{"compound": "TlTe2S4", "space_group": "C2", "method": "r2SCAN+rVV10", "average Bader charge of Tl [e]": 0.66, "average Bader charge of Te [e]": 1.08, "average Bader charge of S [e]": -0.70}
{"compound": "Y2(CN2)NBr", "space_group": "Cmmm", "method": "DFT (r2SCAN)", "electric field gradient Vzz at C [×10²¹ V/m²]": -4.11, "quadrupole asymmetry parameter for carbon": 0.02, "electric field gradient Vzz at Br [×10²¹ V/m²]": -2.21, "quadrupole asymmetry parameter for bromine": 0.62, "Br quadrupolar coupling constant CQ (absolute value) [MHz]": 16.5, "highest Br NQR frequency [MHz]": 8.78}
{"compound": "hexagonal neodymium(0001)/cubic calcium oxide (100) junction", "method": "r2SCAN+rVV10", "minimum interfacial distance [angstrom]": 2.53, "interface dipole barrier [eV]": 2.46}
{"compound": "CaAl2GeO6", "space_group": "C2/c", "method": "DFT (r2SCAN)", "theoretical energy gap [eV]": 4.12}
{"compound": "LaC", "space_group": "C2/m", "method": "DFT (r2SCAN)", "heat of formation [eV/atom]": -0.25}
{"compound": "BaAl4As2O12", "space_group": "I4/m", "method": "DFT (r2SCAN)", "dNN(As–O) [angstrom]": 1.80, "dNN(Al–O) [angstrom]": 1.86, "dNN(Ba–O) [angstrom]": 2.68}
{"compound": "FeN2", "space_group": "Pnnm", "system": "(010) surface, 4.6 Å film", "method": "DFT (r2SCAN)", "net spin moment [μB/atom]": 0.54}
{"compound": "Nb3Rh", "space_group": "P4/mmm", "method": "DFT (r2SCAN)", "density of states within about 0.4 eV of the Fermi energy [states/eV per atom]": 0.851}
{"compound": "Mn3BiI3", "space_group": "Pm", "system": "on the lattice of Zn3BiI3", "method": "DFT (r2SCAN)", "net spin moment [μB/atom]": 2.13}
{"compound": "Ba2IrPtSe6", "space_group": "Fm-3m", "system": "external pressure of 6 GPa", "method": "DFT-PBEsol", "atomic volume [Å³/atom]": 23.3}
{"compound": "(1 1 0)-oriented YNb2O6 surface", "space_group": "C2/m", "method": "r2SCAN+rVV10", "surface energy σ [J/m2]": 0.96}
{"compound": "(10-11)-oriented LaPtTaO6 surface", "space_group": "P312", "method": "DFT (r2SCAN)", "surface energy σ [J/m2]": 1.12}
{"compound": "Ti4MgSiC2", "space_group": "P-6m2", "method": "DFT (r2SCAN)", "atomic volume [Å³/atom]": 14.1}
{"compound": "Sc6PdSn2", "space_group": "P-62m", "system": "Mössbauer hyperfine parameters of 119Sn", "method": "DFT (r2SCAN)", "chemical isomer shift of tin relative to SnO2 or CaSnO3 [mm/s]": 1.80, "nuclear quadrupole splitting of Sn [mm/s]": -1.29, "electric field gradient Vzz at Sn [×10²¹ V/m²]": 15.6, "quadrupole asymmetry parameter for tin": 0.00}
{"compound": "Sc2GeSe", "space_group": "I41/amd", "method": "DFT (r2SCAN)", "atomic volume [Å³/atom]": 20.8}
{"compound": "BaAg2Zn4", "space_group": "I4/mmm", "method": "DFT (r2SCAN)", "heat of formation [eV/atom]": -0.12}